Simulation summary

According to r2SCAN, Ca4Zn3Sn(10-10) surface (#166) (4.5-Å-thick slab) has a surface energy per unit area of 0.8 J/m².
According to r2SCAN, HfRu3B (Pm-3m) has a minimum ruthenium–boron bond distance d_min of 2.05 angstrom and a minimum hafnium–ruthenium bond distance d_min of 2.89 angstrom.
At the r2SCAN level, Ca2ZrO4 (#55) shows an ε∞ (r2SCAN) of 3.83.
At the r2SCAN level, tetragonal LiMnO2 shows a shear modulus G of 72 GPa and a Young's modulus of 178 GPa.
At the vdW-DF-C09 level, Hf2Rh2Zn (#71) (lattice parameters set to Hf2Co2Zn values) shows a density of states N(E) averaged over approximately EF ± 0.2 eV of 0.727 states/eV per atom.
At the HSE06 level, CrTi(PO4)3 (#1) shows a calculated bandgap energy of 1.0 eV.
According to r2SCAN, CaAg3Zn2 (P63/mmc) has a visible light transmittance of a 10 nm film of 36 %, a hyperbolic bandwidth of 0.00 eV and a mean imaginary dielectric constant ε₂ due to interband transitions at wavelengths of 800 to 2500 nm of 29.
According to r²SCAN+rVV10 with HSE06 band edges, monolayer BiOI on Y(0001) (remark: the sheet didn't stay whole; this method failed a lab check: a barrier's change between two contacts, against spectra) has a Schottky barrier Φp of 2.77 eV.
At the PET-MAD-S 1.6 (machine-learned potential) level, ZrTi2VC4 (C2/m) shows a bulk modulus of 232 GPa.
According to HSE06+BSE, RbCd2BO3Br2 (#155) has a binding energy of the first direct exciton of 1.154 eV, a lowest optically allowed excitonic transition energy of 3.664 eV and a 589 nm refractive index with excitonic contributions included of 1.738.
At the r²SCAN+U level, CaCrO(AsO4) (#15) shows an energy above the convex hull of 45 meV per atom and a D_calc of 4.31 g/cm^3.
At the HSE06 level, AgTaCl6 (#148) shows a lowest zone-center optical phonon frequency (negative if imaginary) of 31.28 cm⁻¹.
According to r²SCAN+rVV10, Y3Sb2S (#71) has a L* value of 65, a CIELAB red-green coordinate a* of -2, a CIE 1976 b* coordinate of -2 and a chroma in the CIE L*a*b* colour space of 3.
According to r2SCAN, LaIr2SnP(100) surface (#129) (top layer LaIr2SnP, then LaIr2SnP) has an outward relaxation of surface La atoms relative to the slab center of -0.18 angstrom, an outward relaxation of surface Sn atoms relative to the slab center of 0.30 angstrom and an outward relaxation of surface P atoms relative to the slab center of 0.10 angstrom.
According to HSE12s, AlInW2O8 (#164) has a calculated smallest direct gap of 5.296 eV.
According to r2SCAN, Ce2In (#194) has a density of states at the Fermi level of 0.74 per eV per atom.